First-principles data

Task: estimate the PBEsol result for cesium lead iodide (CsPbI3) in Cmcm.
Answer: unit-cell volume 885.7 Å³ and number of atoms in the cell 20

Task: estimate the PBE result for B6N3Sb2P in P31m.
Answer: unit cell volume 131.2 Å³ and number of formula units Z 1

Task: estimate the PBEsol result for InGaAl2N4 in Pm.
Answer: unit cell volume 94.96 Å³ and number of formula units Z 1

Q: What does r²SCAN give for VPdAu in I4mm?
A: The unit cell volume is 90.47 Å³ and the number of atoms in the cell is 6.

Task: estimate the PET-MAD-S 1.6 (machine-learned potential) result for Mg3ZnSi4N8 in P1.
Answer: unit cell volume 168.5 Å³ and number of formula units Z 1

Task: estimate the LDA result for TiP-type HfAs.
Answer: unit cell volume 151.1 Å³ and number of atoms in the cell 8

Task: estimate the r²SCAN result for Ba2PtNiSb2 in P-6m2.
Answer: unit cell volume (Z = 1) 175.2 Å³

Q: What does PBE give for terbium niobate (TbNbO4) in C2/c?
A: The unit-cell volume is 306.0 Å³ and the number of formula units Z is 4.

Task: estimate the r²SCAN result for MnP-type IrSi in Pnma.
Answer: cell volume (8 atoms) 113.5 Å³

Task: estimate the r²SCAN+U result for NiIn2O5 in Pnma.
Answer: volume of the unit cell (Z = 4) 355.8 Å³

Task: estimate the r²SCAN result for AuLaO2 in R-3m.
Answer: unit cell volume (hexagonal axes, 12 atoms) 232.7 Å³ and volume per atom 19.39 Å³

Task: estimate the PBE result for In3Ga2AlP6 in Pm.
Answer: conventional cell volume (12 atoms) 282.0 Å³

Task: estimate the PET-OMat-S (machine-learned potential) result for ordered Sc0.5Ga0.5YN2 in P-42m.
Answer: unit-cell volume (8 atoms) 125.3 Å³

Task: estimate the r²SCAN result for silver tetracyanoborate (AgBC4N4) in P-43m.
Answer: volume of the conventional unit cell 189.5 Å³ and number of formula units Z 1

Task: estimate the r²SCAN result for Ba2Zn2(PO4)2(TeO3) in P21/c.
Answer: cell volume V (Z = 4) 1070 Å³

Task: estimate the PET-OMat-S (machine-learned potential) result for Cd6HgS6Se in R3m.
Answer: conventional cell volume (hexagonal axes) 1125 Å³ and number of atoms in the cell 42

Q: What does PBEsol give for TiVCN in R3m?
A: The volume of the unit cell (hexagonal axes, Z = 3) is 109.6 Å³.

Task: estimate the r²SCAN result for Cs2SiSb2 in Ibam.
Answer: volume of the conventional unit cell 872.0 Å³, number of atoms in the cell 20 and volume per atom 43.60 Å³

Task: estimate the SevenNet-l3i5 (machine-learned potential) result for tellurium trioxide (TeO3) in Pnma.
Answer: unit cell volume 198.3 Å³ and number of formula units Z 4

Q: What does MACE-MPA-0 (machine-learned potential) give for Ti4WRu in P4/mmm?
A: The cell volume (6 atoms) is 95.08 Å³.

Task: estimate the PET-OMat-S (machine-learned potential) result for Ge5Si7 in P3m1.
Answer: unit cell volume (Z = 1) 260.6 Å³

Task: estimate the r²SCAN-L result for CdI2-type GeI2 in P-3m1.
Answer: unit cell volume (3 atoms) 113.9 Å³ and volume per atom 37.97 Å³

Task: estimate the MS1 result for Hf2TlN in P63/mmc.
Answer: volume of the unit cell 133.6 Å³ and number of atoms in the cell 8

Q: What does PBEsol give for HgZn3Te4 in P3m1?
A: The conventional cell volume is 236.5 Å³ and the number of formula units Z is 1.